Computed values

## Sc-Pt-Sn compound ScPt₂Sn (Fm-3m)
r2SCAN meta-GGA results
mass per unit volume: 12.98 g cm⁻³
ΔE vs. competing phases: 97 meV atom⁻¹
cohesive energy of the solid: 5.59 eV per atom
D(EF): 0.47 per eV per atom

## aluminum chromium vanadium oxide Al₃Cr₂V₃O₁₂ (R3)
r2SCAN+U results
mass per unit volume: 4.67 g cm⁻³
ΔE vs. competing phases: 19 meV atom⁻¹

## Bi₂ReO₆Cl (P-3m1)
r2SCAN+rVV10 results
mass per unit volume: 5.81 g cm⁻³
ΔE vs. competing phases: 284 meV atom⁻¹
cohesive energy of the solid: 4.44 eV per atom

## BeGaAsTe (R3m)
r2SCAN meta-GGA results
mass per unit volume: 5.14 g cm⁻³
ΔE vs. competing phases: 13 meV atom⁻¹
cohesive energy of the solid: 3.39 eV per atom

## GdNiGa4 (Cmcm)
r2SCAN+rVV10 results
mass per unit volume: 8.17 g cm⁻³
ΔE vs. competing phases: 3 meV atom⁻¹
cohesive energy of the solid: 4.13 eV per atom
D(EF): 0.31 per eV per atom

## lithium platinum silicide Li₄Pt₃Si (R32)
r2SCAN+rVV10 results
mass per unit volume: 9.48 g cm⁻³
cohesive energy of the solid: 4.42 eV per atom
D(EF): 0.28 per eV per atom

## ArNi₂F₆ (Fd-3m)
r2SCAN+rVV10 results
mass per unit volume: 3.80 g cm⁻³
ΔE vs. competing phases: 36 meV atom⁻¹
cohesive energy of the solid: 3.42 eV per atom
D(EF): 0.22 per eV per atom

## SrBiO₂Cl (Cmcm)
r2SCAN+rVV10 results
mass per unit volume: 6.17 g cm⁻³
ΔE vs. competing phases: -55 meV atom⁻¹
cohesive energy of the solid: 4.57 eV per atom

## LaBi2 (I4/mmm)
r2SCAN+rVV10 results
mass per unit volume: 9.35 g cm⁻³
cohesive energy of the solid: 3.87 eV per atom
D(EF): 0.74 per eV per atom

## Co-Ru-Ga compound Co₃Ru₆Ga₇ (P4/mmm)
DFT (PBE) results
mass per unit volume: 9.88 g cm⁻³
ΔE vs. competing phases: 45 meV atom⁻¹
cohesive energy of the solid: 4.83 eV per atom
D(EF): 0.95 per eV per atom

## copper scandium sulfide CuScS₂ (P3m1)
r2SCAN+rVV10 results
mass per unit volume: 4.00 g cm⁻³
ΔE vs. competing phases: -30 meV atom⁻¹
cohesive energy of the solid: 5.13 eV per atom

## palladium arsenide Pd₂As (C2/c)
DFT (PBEsol) results
mass per unit volume: 10.20 g cm⁻³
D(EF): 0.40 per eV per atom
measured: Pd2As (palladoarsenide, P2/m): density 10.54 g/cm³ (X-ray density)

## yttrium cobalt hydride YCoH₆ (R-3m)
r2SCAN meta-GGA results
mass per unit volume: 4.35 g cm⁻³
cohesive energy of the solid: 3.26 eV per atom

## zirconium copper carbide Zr₂CuC (P6₃/mmc)
r2SCAN meta-GGA results
mass per unit volume: 6.72 g cm⁻³
cohesive energy of the solid: 6.17 eV per atom
D(EF): 0.67 per eV per atom

## potassium thallium chloride KTlCl (Cmcm)
r2SCAN+rVV10 results
mass per unit volume: 4.94 g cm⁻³
ΔE vs. competing phases: 101 meV atom⁻¹
cohesive energy of the solid: 2.95 eV per atom
D(EF): 0.25 per eV per atom

## PtSbAs (Pmn2₁)
r2SCAN+rVV10 results
mass per unit volume: 10.33 g cm⁻³
ΔE vs. competing phases: 55 meV atom⁻¹
cohesive energy of the solid: 4.50 eV per atom
D(EF): 0.13 per eV per atom

## SrSiH₂ (P2₁/m)
r2SCAN+rVV10 results
mass per unit volume: 3.16 g cm⁻³
ΔE vs. competing phases: 57 meV atom⁻¹
cohesive energy of the solid: 3.32 eV per atom
D(EF): 0.04 per eV per atom

## strontium zinc aluminum germanide SrZnAl₂Ge (I4mm)
r2SCAN meta-GGA results
mass per unit volume: 4.52 g cm⁻³
ΔE vs. competing phases: 21 meV atom⁻¹
cohesive energy of the solid: 3.25 eV per atom
D(EF): 0.26 per eV per atom

## CuSb₅S₈ (P-1)
r2SCAN+rVV10 results
mass per unit volume: 4.64 g cm⁻³
ΔE vs. competing phases: 24 meV atom⁻¹
cohesive energy of the solid: 3.35 eV per atom

## scandium cobalt germanide ScCoGe₂ (Immm)
r2SCAN meta-GGA results
mass per unit volume: 6.51 g cm⁻³
ΔE vs. competing phases: 4 meV atom⁻¹
cohesive energy of the solid: 4.65 eV per atom
D(EF): 0.34 per eV per atom

## In-Ga-Bi compound In₄Ga₂Bi₃ (R-3m)
r2SCAN meta-GGA results
mass per unit volume: 8.19 g cm⁻³
cohesive energy of the solid: 2.33 eV per atom
D(EF): 0.522 per eV per atom

## cesium iron hydride Cs₂FeH₅ (Cm)
r2SCAN meta-GGA results
mass per unit volume: 3.82 g cm⁻³
ΔE vs. competing phases: 5 meV atom⁻¹
cohesive energy of the solid: 2.34 eV per atom

## Rb2CuCrCl6 (P-3m1)
r2SCAN+U results
mass per unit volume: 3.28 g cm⁻³
ΔE vs. competing phases: 16 meV atom⁻¹

## Ge₃Te₂Se (P3m1)
r2SCAN+D4 results
mass per unit volume: 5.81 g cm⁻³